Computed values

LAK run on scandium(II) oxide (P6_3/mmc) finished: unit cell volume (4 atoms) = 46.00 Å³
DFT-PBEsol run on Mn2SnSi (P-6m2) finished: unit cell volume = 187.4 Å³, number of formula units Z = 3